First-principles data

PBE gives ZrGeO₄ [Cmmm] a unit cell volume of 138.5 Å³ and a number of atoms in the cell of 12.
r2SCAN predicts that Au₂La₃Si₂ [Immm] has a unit cell volume (14 atoms) of 360.4 Å³.
PET-OMat-S (machine-learned potential) predicts that Hg₂SeTe [R3m] has a unit cell volume (hexagonal axes) of 406.9 Å³ and a number of formula units Z of 3.
r2SCAN gives Ga₂In₂Zn [P4/mbm] a unit cell volume of 213.6 Å³, a number of formula units Z of 2 and a volume per atom of 21.36 Å³.